{"compound": "cubic K₂WAuF₆", "space_group": "Fm3̄m, cubic", "method": "DFT (PBE)", "unit-cell volume (40 atoms) [Å³]": 966.5}
{"compound": "rock-salt KF", "method": "DFT (PBEsol)", "unit-cell volume [Å³]": 149.5, "number of formula units Z": 4}
{"compound": "tetragonal Fe₂B", "method": "SOGGA", "unit-cell volume (Z = 4) [Å³]": 102.7}
{"compound": "PbSnSe2", "space_group": "R-3m", "method": "r2SCAN meta-GGA", "unit-cell volume (hexagonal axes) [Å³]": 340.8, "number of formula units Z": 3}
{"compound": "triclinic Ag₅In₂Sn₂", "space_group": "P1̄, triclinic", "method": "r2SCAN meta-GGA", "unit-cell volume [Å³]": 187.7, "number of atoms in the cell": 9}
{"compound": "tetragonal Mo₂CrB₂", "space_group": "P4/mbm, tetragonal", "method": "DFT (PBEsol)", "unit-cell volume (10 atoms) [Å³]": 103.5}
{"compound": "Y2Sc5N7", "space_group": "R-3m", "method": "PET-OMAD-S (machine-learned potential)", "unit-cell volume (hexagonal axes, Z = 3) [Å³]": 504.7}
{"compound": "monoclinic KAsSe₂", "space_group": "C2/c, monoclinic", "method": "r2SCAN meta-GGA", "unit-cell volume (16 atoms) [Å³]": 515.8}
{"compound": "trigonal Ta₃Re₂Ir", "space_group": "P3̄m1, trigonal", "method": "DFT (PBE)", "unit-cell volume (6 atoms) [Å³]": 98.40}
{"compound": "orthorhombic BaSrBi₂O₅", "space_group": "Pnma, orthorhombic", "method": "r2SCAN meta-GGA", "unit-cell volume [Å³]": 741.6, "number of atoms in the cell": 36, "volume per atom [Å³]": 20.60}
{"compound": "Be2SnGeBi4", "space_group": "I-4", "method": "DFT (PBEsol)", "unit-cell volume [Å³]": 462.8, "number of atoms in the cell": 16}
{"compound": "monoclinic C₃Si₃N₈", "space_group": "Pm, monoclinic", "method": "r2SCAN meta-GGA", "unit-cell volume [Å³]": 116.5, "number of formula units Z": 1}